Simulation summary

compound, symmetry, system, theory, surface formation energy [J/m²]
TiVGeC, P-3m1, (10-10) surface, r2SCAN, 1.81
TaCuAl(100) surface, Amm2, -, r2SCAN, 2.32
BaBiO2Cl(101) surface, Cmcm, "outermost layer 0.5 Cl (out of BaBiCl), subsurface O, BaBiCl0.5 (out of BaBiCl) and O", r2SCAN, 0.66
SrGaH5(101) surface, Pnma, "outermost layer a half layer of H, subsurface 2 H, GaH, a half layer of H and Ga", r2SCAN, 0.22